{"compound": "In2CuPS2", "space_group": "I-4m2, tetragonal", "method": "DFT (r2SCAN)", "mean Bader basin volume V_Bader of Cu [Å³]": 14.6, "mean Bader basin volume V_Bader of In [Å³]": 20.0, "mean Bader basin volume V_Bader of P [Å³]": 28.9, "mean Bader basin volume V_Bader of S [Å³]": 26.4}
{"compound": "IrYC", "space_group": "P4_2/mmc, tetragonal", "system": "iridium-193 Mössbauer spectra", "method": "DFT (r2SCAN)", "Ir Mössbauer shift δ (w.r.t. Ir metal) [mm/s]": 1.30}
{"compound": "Hf2ZrInN", "space_group": "P4/mmm", "method": "DFT (r2SCAN)", "V_zz at the N nucleus [×10²¹ V/m²]": 2.57, "quadrupole asymmetry parameter for nitrogen": 0.00, "magnitude of C_Q(N) [MHz]": 1.27, "highest-frequency N NQR line [MHz]": 0.952}
{"compound": "Nb4SiC2", "space_group": "Cmcm, orthorhombic", "method": "DFT (r2SCAN)", "absorptive part ε_2 of the interband dielectric function averaged from 800 to 2500 nm": 48}
{"compound": "Cu2P(111)", "space_group": "Fm-3m, cubic", "system": "film 12.5 angstroms in thickness", "method": "DFT (r2SCAN)", "average distance from each atom to its closest neighbor [Å]": 2.319, "geometric slab thickness excluding atomic radii [Å]": 10.20, "min. internuclear distance [Å]": 2.244}
{"compound": "Ti2Ni3Si4", "space_group": "Cmce", "system": "(110) surface, 4.7 Å film", "method": "r²SCAN+rVV10", "electronic density of states near the Fermi level (within about 0.2 eV) [states/eV per atom]": 0.704}
{"compound": "Ac4N2O3", "space_group": "C2/m, monoclinic", "method": "hybrid DFT (HSE06)", "calculated bandgap [eV]": 2.5}
{"compound": "TlKO2", "space_group": "R-3m, rhombohedral", "system": "hydrogen on the oxygen site, substituted fraction x = 1/26", "method": "DFT (r2SCAN)", "a-axis length [Å]": 3.467, "c-axis lattice parameter [Å]": 18.29, "average of the 3 shortest interatomic distances from the doping site [Å]": 2.376, "change in average atomic volume [%]": 0.990}
{"compound": "Sn2Pd9Y", "space_group": "P4/mmm, tetragonal", "method": "DFT (r2SCAN)", "minimum Pd–Sn interatomic distance [Å]": 2.81, "Pd–Pd nearest-neighbor distance [Å]": 2.82, "minimum Y–Pd interatomic distance [Å]": 2.86}
{"compound": "RbBC", "space_group": "P6_3/mmc, hexagonal", "method": "DFT (r2SCAN)", "crystal density [g/cm3]": 4.653, "average distance from each atom to its closest neighbor [Å]": 2.101, "a-axis length [Å]": 2.926, "c-axis lattice parameter [Å]": 10.43, "⟨d⟩ from the Rb site to its 18 NNs [Å]": 3.046}
{"compound": "ZnBeGe2As4", "space_group": "I-4, tetragonal", "system": "hydrogen interstitial defect, under the most favorable growth conditions for the defect", "method": "r²SCAN with HSE06 band edges", "formation energy with the Fermi level at midgap [eV]": 2.00}
{"compound": "zinc-blende AlAs", "system": "diffusion of interstitial germanium, q = 0", "method": "CCSD(T) embedded in RPA+", "activation energy for 3D migration [eV]": 0.65}
{"compound": "UTiBr6", "space_group": "C2/m", "method": "r²SCAN+U+rVV10", "energy above the convex hull [meV per atom]": 72, "crystal density [g/cm3]": 5.07, "ΔH_f (incl. SOC) [eV atom⁻¹]": -1.525}
{"compound": "PdP2O6", "space_group": "Pmna", "method": "DFT (r2SCAN)", "effective mass of electrons [m_e]": 6.50}
{"compound": "amorphous Si31.1Ca8.3O41.3N19.4", "method": "DFT (r2SCAN)", "remark": "a learned potential made the glass", "static relative permittivity": 7.659}
{"compound": "Lu2CaO4", "space_group": "Cmcm, orthorhombic", "system": "negative charge carriers (e⁻)", "method": "HSE06 + spin-orbit coupling", "maximum PF/τ at 300 K [×10¹⁰ W/(m K² s)]": 4.2, "maximum PF/τ at 600 K [×10¹⁰ W/(m K² s)]": 12, "maximum PF/τ at 900 K [×10¹⁰ W/(m K² s)]": 21}
{"compound": "HfCaSi2O7", "space_group": "C2, monoclinic", "method": "DFT (r2SCAN)", "cohesive energy with SOC [eV atom⁻¹]": 6.76}
{"compound": "Ge7Si9", "space_group": "P1, triclinic", "method": "DFT (r2SCAN)", "elastic constant C45 [GPa]": 0.0, "elastic constant C46 [GPa]": 0.0, "elastic constant C56 [GPa]": 13.2}
{"compound": "TlSb(SO4)2", "space_group": "P-3", "method": "DFT (r2SCAN)", "energy above the convex hull [meV per atom]": 34, "atomization energy per atom [eV atom⁻¹]": 4.14, "crystal density [g/cm3]": 4.57, "ΔH_f (incl. SOC) [eV atom⁻¹]": -1.345}
{"compound": "Rh3InPbS2", "space_group": "R-3m", "method": "r²SCAN + spin-orbit coupling", "remark": "The undoped crystal's own electrons and holes change the coefficient by 10 μV/K or more up to 10²¹ per cm³ at 300 K, up to 10²¹ at 600 K and up to 10²¹ at 900 K, and the second set's often at heavier doping and lower temperature too. Those values, of which some even have their sign reversed, hang on the overlap, and on giving electrons and holes the same relaxation time. r2SCAN can close a real gap. HSE06 gives these bands no gap", "undoped conductivity σ along lattice vector a divided by scattering time τ at 300 K [×10¹⁸ per Ω m s]": 86, "undoped conductivity σ along lattice vector a divided by scattering time τ at 600 K [×10¹⁸ per Ω m s]": 90, "undoped conductivity σ along lattice vector a divided by scattering time τ at 900 K [×10¹⁸ per Ω m s]": 95, "intrinsic σ/τ along c at 300 K [×10¹⁸ per Ω m s]": 37, "intrinsic σ/τ along c at 600 K [×10¹⁸ per Ω m s]": 43, "intrinsic σ/τ along c at 900 K [×10¹⁸ per Ω m s]": 51}
{"compound": "InSbS4", "space_group": "P2/m, monoclinic", "method": "r²SCAN+rVV10", "exfoliation energy per unit area [meV/Å²]": 16.8, "exfoliation energy E_exf [meV per atom]": 66, "ionization potential of the 2D sheet [eV]": 6.66}
{"compound": "Sr8As2P3", "space_group": "Cmmm, orthorhombic", "method": "r²SCAN+rVV10", "average Sr Bader charge [e]": 1.34, "average As Bader charge [e]": -2.25, "average P Bader charge [e]": -2.08}
{"compound": "Ho6PuO12", "space_group": "R-3", "method": "DFT (r2SCAN)", "remark": "4f moments left out; the magnetic order is undecided", "net magnetization [μB per atom]": 0.1}
{"compound": "InYSe3", "space_group": "R3m, rhombohedral", "system": "temp. 600 K", "method": "r²SCAN+rVV10", "κ_L along a [W m-1 K-1]": 3.9, "b-axis lattice thermal conductivity [W m-1 K-1]": 3.9, "c-axis lattice thermal conductivity [W m-1 K-1]": 0.83}